First-principles data

| Compound | Space group | Functional | Convex hull distance ΔE_hull [meV per atom] | Cohesion energy [eV per atom] | Density of states at the Fermi level [per eV per atom] | Bare electronic specific heat coefficient γ [mJ/(mol K²)] | ρ_calc [g/cm^3] |
|---|---|---|---|---|---|---|---|
| Au1 Bi6 Pd1 | R3̄, No. 148 | r2SCAN+rVV10 | 64 | 2.97 | 0.43 | 8.08 | 11.64 |